Simulation summary

* Cd2ZnSe2S [Cmc21]: r2SCAN and r2SCAN+rVV10 (remark: signs depend on the cell's orientation) clamped-ion electro-optic coefficient r33 2.11 pm/V, clamped-ion electro-optic coefficient r23 -1.04 pm/V, clamped-ion electro-optic coefficient r13 -0.97 pm/V, clamped-ion electro-optic coefficient r42 -1.04 pm/V, clamped-ion electro-optic coefficient r51 -0.98 pm/V